Simulation summary

Zn3Au2Pu (No. 191) | r2SCAN | absolute local spin moment on Pu including SOC: 4.93 Bohr magnetons | net spin moment with SOC: 5.77 μB per formula unit
MnCuSbS4 (No. 74) | r2SCAN | absolute local spin moment on Mn including SOC: 3.95 Bohr magnetons | net spin moment with SOC: 3.88 μB per formula unit
PuTl6Br8 (No. 162) | r2SCAN+U | absolute local spin moment on Pu including SOC: 5.24 Bohr magnetons | net spin moment with SOC: 5.78 μB per formula unit
PuMnKS3 (No. 63) | r2SCAN+rVV10 | absolute local spin moment on Mn including SOC: 3.95 Bohr magnetons | absolute local spin moment on Pu including SOC: 4.53 Bohr magnetons